Calculated properties

formula, space group, functional, energy above hull [meV/atom], cohesive energy [eV/atom], states at Fermi level [per eV per atom], unenhanced Sommerfeld coefficient [mJ/(mol K²)], density [g/cm³], formation energy with spin-orbit coupling [eV/atom]
WCrMn2Fe2Al2, P-4m2, DFT-r2SCAN, 112, 4.37, 0.83, 15.76, 7.83, -0.058
Pt2 Sn2 Sr1, P2_1/m, DFT-r2SCAN, 0.0, 4.80, 0.39, 4.65, 10.23, -0.835
Ac1 Ge2 Ir3, P6/mmm, DFT-r2SCAN, 0.0, 6.14, 0.22, 3.06, 14.43, -0.670
Cu1 K1 Se4 U1, P2_1/m, r²SCAN+rVV10, 43, 4.21, 0.20, 3.29, 6.26, -1.090